First-principles data

r2SCAN gives orthorhombic Ra(OH)Cl (space group Pnma, orthorhombic) a mean Bader basin volume (Ra) of 28.5 Å³, a mean Bader basin volume (O) of 16.8 Å³, a mean Bader basin volume (H) of 2.5 Å³ and a mean Bader basin volume (Cl) of 30.5 Å³.

r2SCAN+U+rVV10 predicts that monoclinic KCaMnCl6 (space group C2/c, monoclinic) has a mean Bader basin volume (K) of 21.6 Å³, a mean Bader basin volume (Ca) of 13.2 Å³, a mean Bader basin volume (Mn) of 9.5 Å³ and a mean Bader basin volume (Cl) of 33.9 Å³.

r2SCAN gives monoclinic Ca3Ga2P4 (space group C2/c, monoclinic) a mean Bader basin volume (Ca) of 14.2 Å³, a mean Bader basin volume (Ga) of 14.6 Å³ and a mean Bader basin volume (P) of 32.2 Å³.

r2SCAN gives triclinic La3IrAu (space group P-1, triclinic) a mean Bader basin volume (La) of 25.9 Å³, a mean Bader basin volume (Ir) of 32.8 Å³ and a mean Bader basin volume (Au) of 36.8 Å³.

r2SCAN+U gives rhombohedral BiMg2FeO6 (space group R3, rhombohedral) a mean Bader basin volume (Bi) of 12.8 Å³, a mean Bader basin volume (Mg) of 4.7 Å³, a mean Bader basin volume (Fe) of 8.0 Å³ and a mean Bader basin volume (O) of 13.5 Å³.

r2SCAN+rVV10 gives orthorhombic GaSbS (space group Cmc21, orthorhombic) a mean Bader basin volume (Ga) of 15.4 Å³, a mean Bader basin volume (Sb) of 34.2 Å³ and a mean Bader basin volume (S) of 26.6 Å³.

r2SCAN gives monoclinic LiV3O8 (space group P21/m, monoclinic) a mean Bader basin volume (Li) of 3.4 Å³, a mean Bader basin volume (V) of 6.6 Å³ and a mean Bader basin volume (O) of 13.9 Å³.

r2SCAN predicts that monoclinic Ti5TaC4 (space group C2/m, monoclinic) has a mean Bader basin volume (Ti) of 11.9 Å³, a mean Bader basin volume (Ta) of 10.7 Å³ and a mean Bader basin volume (C) of 13.1 Å³.

r2SCAN predicts that orthorhombic Y12Ni5Sn (space group Immm, orthorhombic) has a mean Bader basin volume (Y) of 21.7 Å³, a mean Bader basin volume (Ni) of 28.2 Å³ and a mean Bader basin volume (Sn) of 47.2 Å³.

r2SCAN predicts that monoclinic Sc2CuAuSn2 (space group Pm, monoclinic) has a mean Bader basin volume (Sc) of 12.0 Å³, a mean Bader basin volume (Cu) of 19.2 Å³, a mean Bader basin volume (Au) of 28.2 Å³ and a mean Bader basin volume (Sn) of 28.0 Å³.

r2SCAN gives tetragonal Cr4RuIr3 (space group I4/mmm, tetragonal) a mean Bader basin volume (Cr) of 9.7 Å³, a mean Bader basin volume (Ru) of 15.8 Å³ and a mean Bader basin volume (Ir) of 17.9 Å³.

r2SCAN gives monoclinic Y6BiSe3S2 (space group C2/m, monoclinic) a mean Bader basin volume (Y) of 16.3 Å³, a mean Bader basin volume (Bi) of 39.1 Å³, a mean Bader basin volume (Se) of 32.6 Å³ and a mean Bader basin volume (S) of 28.5 Å³.

r2SCAN predicts that MoFe2Pt (space group I-4m2) has a mean Bader basin volume (Mo) of 13.8 Å³, a mean Bader basin volume (Fe) of 11.0 Å³ and a mean Bader basin volume (Pt) of 18.6 Å³.

r2SCAN gives hexagonal Ti3FeAl3Ge2 (space group P-62m, hexagonal) a mean Bader basin volume (Ti) of 11.3 Å³, a mean Bader basin volume (Fe) of 26.3 Å³, a mean Bader basin volume (Al) of 8.0 Å³ and a mean Bader basin volume (Ge) of 26.3 Å³.

r2SCAN+rVV10 gives triclinic C20H11N3 (space group P-1, triclinic) a mean Bader basin volume (C) of 10.1 Å³, a mean Bader basin volume (H) of 6.1 Å³ and a mean Bader basin volume (N) of 20.1 Å³.

r2SCAN gives orthorhombic Zr6ZnC4 (space group Cmcm, orthorhombic) a mean Bader basin volume (Zr) of 13.8 Å³, a mean Bader basin volume (Zn) of 24.1 Å³ and a mean Bader basin volume (C) of 15.1 Å³.

r2SCAN+U gives Na3NiO3 (space group P-1) a mean Bader basin volume (Na) of 8.9 Å³, a mean Bader basin volume (Ni) of 11.1 Å³ and a mean Bader basin volume (O) of 18.8 Å³.

r2SCAN predicts that orthorhombic YAgS2 (space group Pnma, orthorhombic) has a mean Bader basin volume (Ag) of 18.9 Å³, a mean Bader basin volume (Y) of 14.6 Å³ and a mean Bader basin volume (S) of 24.5 Å³.

r2SCAN gives tetragonal Ca2Ir5SnSi2 (space group P4/mbm, tetragonal) a mean Bader basin volume (Ca) of 11.5 Å³, a mean Bader basin volume (Ir) of 21.7 Å³, a mean Bader basin volume (Sn) of 17.0 Å³ and a mean Bader basin volume (Si) of 8.6 Å³.

r2SCAN gives tetragonal WPt12Zn3 (space group P4/mmm, tetragonal) a mean Bader basin volume (W) of 12.2 Å³, a mean Bader basin volume (Pt) of 16.4 Å³ and a mean Bader basin volume (Zn) of 9.9 Å³.

r2SCAN gives trigonal Ba2La2MgTi3O12 (space group P-3, trigonal) a mean Bader basin volume (Ba) of 20.2 Å³, a mean Bader basin volume (La) of 17.7 Å³, a mean Bader basin volume (Mg) of 4.4 Å³, a mean Bader basin volume (Ti) of 6.8 Å³ and a mean Bader basin volume (O) of 12.4 Å³.

r2SCAN+rVV10 gives hexagonal K6HgSe4 (space group P63mc, hexagonal) a mean Bader basin volume (K) of 22.9 Å³, a mean Bader basin volume (Hg) of 25.7 Å³ and a mean Bader basin volume (Se) of 46.0 Å³.

r2SCAN predicts that LaAu2Al5 (space group Immm) has a mean Bader basin volume (La) of 22.8 Å³, a mean Bader basin volume (Au) of 35.2 Å³ and a mean Bader basin volume (Al) of 12.2 Å³.

r2SCAN predicts that tetragonal MgAu2Bi (space group P4/mmm, tetragonal) has a mean Bader basin volume (Mg) of 5.8 Å³, a mean Bader basin volume (Au) of 26.3 Å³ and a mean Bader basin volume (Bi) of 25.1 Å³.